compound	symmetry	case	method	WF [eV]
Co$_{3}$Pd	-	thin film exposing the (0001) face, about 8 Å thick, with copper in place of the outermost palladium	PBEsol	5.01
ZrWMn	Imma	(031) surface	r2SCAN	3.87
Nb$_{7}$Mn$_{6}$	R$\bar{3}$m	(10$\bar{1}$1) surface plane, 12.6 Å slab	r2SCAN+rVV10	4.22
Ti$_{3}$C$_{2}$	R$\bar{3}$m	(01$\bar{1}$8) surface plane	r2SCAN	3.64